{"compound": "Ti6MoFe", "space_group": "Pm-3", "method": "DFT-PBEsol", "unit cell volume (8 atoms) [Å³]": 120.7, "volume per atom [Å³]": 15.09}
{"compound": "Ga2TeSe", "space_group": "P4/mmm", "method": "TPSS", "unit cell volume [Å³]": 91.25, "number of formula units Z": 1}